Ta3Te2 (#12) was studied in r²SCAN+rVV10, where its net magnetisation per formula unit equals 0.00 Bohr magnetons.
Within DFT-r2SCAN, CoMnO4 (#113) is found to have a net magnetisation per formula unit of 0.00 Bohr magnetons.
CoCu (#166) was studied in DFT-PBE (remark: other calculations of this phase find no net moment), where its net magnetisation per formula unit equals 1.58 Bohr magnetons.
Zr3Al2Si (C2/c) was studied in DFT-r2SCAN, where its net magnetisation per formula unit equals 0.00 Bohr magnetons.
La2MnAlO6 (R-3) was studied in DFT-PBEsol (remark: another spin order may be lower), where its net magnetisation per formula unit equals 4.0 Bohr magnetons.
K2ScInTe4 (P2/m) was studied in DFT-r2SCAN, where its net magnetisation per formula unit equals 0.00 Bohr magnetons.
BaTaO3 (#221) was studied in DFT-r2SCAN, where its net magnetisation per formula unit equals 0.00 Bohr magnetons.
Within DFT-r2SCAN, olivine-type Mg2SnS4 is found to have a net magnetisation per formula unit of 0.00 Bohr magnetons.
LuZn8Co15S32 (#160) was studied in DFT-r2SCAN, where its net magnetisation per formula unit equals 0.00 Bohr magnetons.
Within DFT-HSE06, Ga2AlN3 (Imm2) is found to have a net magnetisation per formula unit of 0.00 Bohr magnetons.
Within DFT-PBEsol, CrCu5As (P4/mmm) (remark: not the ground state) is found to have a net magnetisation per formula unit of 3.84 Bohr magnetons.
TaW2 (Fmmm) was studied in DFT-r2SCAN, where its net magnetisation per formula unit equals 0.00 Bohr magnetons.
Within PBEsol+SOC, MnFe4Ni5 (P4/m) (remark: another spin order may be lower) is found to have a net magnetisation per formula unit of 15.26 Bohr magnetons.
Cs5SbS4 (P1) was studied in r²SCAN+rVV10, where its net magnetisation per formula unit equals 0.00 Bohr magnetons.
Gd2ReC2 (Pnma) was studied in PBE+U (remark: other calculations of this phase find no net moment), where its net magnetisation per formula unit equals 14.3 Bohr magnetons.
Within rev-vdW-DF2, Co3Ni2Cu (#164) is found to have a net magnetisation per formula unit of 5.90 Bohr magnetons.
Co2B (dicobalt boride) (#194) was studied in DFT (LDA) (remark: another spin order may be lower), where its net magnetisation per formula unit equals 1.01 Bohr magnetons.
Within r²SCAN+rVV10, ZrVS2Se2 (#187) (remark: another spin order may be lower) is found to have a net magnetisation per formula unit of 1.08 Bohr magnetons.
Within DFT-r2SCAN, NdZn3As3 (#40) (remark: 4f moments left out) is found to have a net magnetisation per formula unit of 0.00 Bohr magnetons.
Co4PtCu (#174) was studied in DFT-HSE06 (remark: another spin order may be lower), where its net magnetisation per formula unit equals 8.28 Bohr magnetons.
Within rMS-RPBEl, NpCuPO (#129) (remark: other calculations of this phase find no net moment) is found to have a net magnetisation per formula unit of 3.05 Bohr magnetons.
Within DFT-r2SCAN, BiZrO4 (#2) is found to have a net magnetisation per formula unit of 0.00 Bohr magnetons.
Within TASK, CePt2Zn3 (P6/mmm) (remark: another spin order may be lower) is found to have a net magnetisation per formula unit of 1.04 Bohr magnetons.
Within DFT-r2SCAN, GeTaS3 (Pnma) is found to have a net magnetisation per formula unit of 0.00 Bohr magnetons.